Simulation summary

- SrCaU2O8 (space group P21/m, no. 11): HSE06 calculated band gap 3.65 eV